DFT results

[r2SCAN shifted to the HSE06 gap] Ca3Cu2Zn2P4 (P-3m1): long-wavelength refractive index = 3.13, optical permittivity ε_opt = 9.79, real refractive index (589 nm) = 3.70, birefringence in the long-wavelength limit = 0.158, birefringence at a wavelength of 589 nm = 0.298, photon energy hν at the 1 per micron onset of direct absorption = 2.30 eV
[r²SCAN] Sc₂Ni₃Ga (P6₃/mmc, hexagonal): magnitude of the Ni quadrupole coupling constant = 8.27 MHz, highest ν_NQR(Ni) = 4.29 MHz, zz component of the Ga electric-field-gradient tensor in its principal axis system = -2.78 ×10²¹ V/m², η of the EFG at Ga = 0.00, magnitude of the Ga quadrupole coupling constant = 11.5 MHz, highest ν_NQR(Ga) = 5.75 MHz
[r2SCAN+U+rVV10] CsRb₂MnBr₅ (I4/mcm, tetragonal): n-type DOS effective mass = 1.6 m₀, effective density of states at the conduction band edge at 300 K = 5.1e+19 cm⁻³, energy separation to the next conduction band of the same spin = 0.03 eV, mh* = 5.9 m₀, DOS effective mass m*_DOS (holes) = 4.3 m₀, hole effective density of states (Nv) at 300 K = 2.2e+20 cm⁻³
[r2SCAN+rVV10] C₁₀H₁₈CdN₄O₈ (C2/m, monoclinic): zz component of the Cd electric-field-gradient tensor in its principal axis system = 6.48 ×10²¹ V/m², η of the EFG at Cd = 0.96
[r2SCAN+rVV10] C₁₀H₈N₁₄Zn (P1̄, triclinic): rigidity modulus = 6.6 GPa, elastic modulus = 17.4 GPa, Poisson's ratio (μ) = 0.32, ρ = 1.82 g cm⁻³, bulk modulus = 15.5 GPa, A^U = 1.3
[r2SCAN+rVV10 shifted to the HSE06 gap] Sr3PN (Pm-3m): long-wavelength refractive index = 2.60, optical permittivity ε_opt = 6.78, real refractive index (589 nm) = 3.04, photon energy hν at the 1 per micron onset of direct absorption = 1.75 eV, computed E_onset − Eg = 0.45 eV, photon energy hν at the 10 per micron onset of direct absorption = 2.37 eV
[HSE06] CASN (CaAlSiN₃) (P2₁, monoclinic), (101̄) slab, outermost layer N, subsurface Si, from the bulk band edges: surface ionisation energy = 4.71 eV
[PBEsol] AlTiCS2 (Cmcm), (132) surface: surface energy = 0.07 J m-2